DFT results

Crystal, Space group, System, Functional, Remark, Result
rhombohedral Sn3Au2LiSr3, #155, -, PBEsol, doubtful: the cell and its end members may not have kept one structure, mixing enthalpy with respect to P-6m2 SrLiSn and P-6m2 SrAuSn 6.312 meV atom⁻¹
SnF2, P42/mnm, -, r²SCAN shifted to the HSE06 gap, -, photon energy hν at the 1 per micron onset of direct absorption 3.75 eV; calculated absorption onset relative to the band gap 0.24 eV; photon energy hν at the 10 per micron onset of direct absorption 4.16 eV; direct absorption coefficient at 589 nm 0.00 per μm; photovoltaic efficiency limit of a 0.5 μm film from direct optical transitions 0.3 %
orthorhombic sodium tetrachlorozincate (010) surface, #62, "top layer a half layer of Na, then Cl", r²SCAN, -, surface energy averaged over both terminations 0.25 J/m²; energy of filled surface states above the top of the valence band 0.68 eV; average tensile surface stress (τ11 + τ22)/2 0.0 N/m
triclinic NiPt2Ti2ZrGe3, #1, ordered P1 structure with 56% unlike-atom pairs, PBEsol, doubtful, conduction-band effective mass 1.29 m₀